{"compound": "orthorhombic Mo3B4", "space_group": "Immm", "system": "on the lattice of Ta3B4", "method": "PET-OMat-S (machine-learned potential)", "remark": "without LO-TO splitting", "highest Γ-point phonon frequency [1/cm]": 668}
{"compound": "tetragonal NaBaAgVSe4", "space_group": "I-4", "method": "DFT-r2SCAN", "remark": "without LO-TO splitting", "highest Γ-point phonon frequency [1/cm]": 321}
{"compound": "rhombohedral ordered Sn0.8Ge0.2S", "space_group": "R-3m", "method": "DFT-PBEsol", "remark": "without LO-TO splitting", "highest Γ-point phonon frequency [1/cm]": 233}
{"compound": "rhombohedral Ag6SeF12", "space_group": "R-3", "method": "DFT-r2SCAN", "remark": "has imaginary modes; without LO-TO splitting", "highest Γ-point phonon frequency [1/cm]": 486}
{"compound": "trigonal FePtPd2", "space_group": "P3m1", "method": "SevenNet-l3i5 (machine-learned potential)", "remark": "without LO-TO splitting", "highest Γ-point phonon frequency [1/cm]": 334}
{"compound": "tetragonal GeSi11", "space_group": "P-4m2", "method": "DFT-PBEsol", "remark": "without LO-TO splitting", "highest Γ-point phonon frequency [1/cm]": 503}
{"compound": "trigonal Ga2B4As3Sb3", "space_group": "P3m1", "method": "DFT-r2SCAN", "remark": "without LO-TO splitting", "highest Γ-point phonon frequency [1/cm]": 657}
{"compound": "Ir2Zn3", "space_group": "P-3m1", "method": "DFT-HSE06", "remark": "without LO-TO splitting", "highest Γ-point phonon frequency [1/cm]": 258}
{"compound": "tetragonal ordered Ga0.5Al0.5Sb", "space_group": "P-4m2", "method": "r²SCAN+rVV10", "remark": "without LO-TO splitting", "highest Γ-point phonon frequency [1/cm]": 333}
{"compound": "hexagonal AuIrO2", "space_group": "P63/mmc", "method": "DFT-HSE06", "remark": "without LO-TO splitting", "highest Γ-point phonon frequency [1/cm]": 670}
{"compound": "tetragonal La3FeSb", "space_group": "P4mm", "method": "MACE-MPA-0 (machine-learned potential)", "remark": "without LO-TO splitting", "highest Γ-point phonon frequency [1/cm]": 120}
{"compound": "monoclinic Ti2Pd3Au4", "space_group": "C2/m", "method": "PET-MAD-S 1.6 (machine-learned potential)", "remark": "without LO-TO splitting", "highest Γ-point phonon frequency [1/cm]": 213}